Task: estimate the HSE06 result for CaTe2O5 (#14).
Answer: theoretical smallest direct gap 4.82 eV, theoretical E_gap with SO coupling 4.70 eV and theoretical lowest direct energy gap with spin–orbit effects 4.80 eV

Task: estimate the HSE06 result for CuNaTe (#129).
Answer: theoretical smallest direct gap 1.68 eV, theoretical E_gap with SO coupling 1.46 eV and theoretical lowest direct energy gap with spin–orbit effects 1.46 eV

Q: What does HSE06 give for ZrPdSr2O6 (#14)?
A: The theoretical smallest direct gap is 2.97 eV and the theoretical E_gap with SO coupling is 2.93 eV.

Q: What does HSE06+D3 give for SnP2S6 (R3)?
A: The theoretical smallest direct gap is 2.44 eV.